crystal  space group  functional  result
triclinic C15H9F5N2O2SSe  P-1  r2SCAN+rVV10  ⟨q_Bader⟩(C) 0.05 e; ⟨q_Bader⟩(H) 0.10 e; ⟨q_Bader⟩(O) -0.50 e; ⟨q_Bader⟩(N) -0.46 e; ⟨q_Bader⟩(Se) 0.46 e; ⟨q_Bader⟩(S) 3.28 e
tetragonal MnFe3Si8  P4/mmm  r2SCAN + SOC  magnetic anisotropy constant K -0.12 MJ/m³; magnetic anisotropy energy (MAE) -0.12 meV per magnetic atom; total spin magnetisation (μ₀M_spin) 0.10 T